Simulation summary

formula  space group  functional  result
NiSn2  Fm-3m  PBEsol  unit cell volume (12 atoms) 237.9 Å³
Rb4HfS4  I-42m  r2SCAN+rVV10  unit cell volume 766.8 Å³; number of atoms in the cell 18
rhombohedral Si7C  R3  LDA  unit cell volume (hexagonal axes) 366.5 Å³; number of formula units Z 3
orthorhombic AuPb4  Ccce  MACE-MPA-0 (machine-learned potential)  unit cell volume (Z = 4) 603.8 Å³; volume per atom 30.19 Å³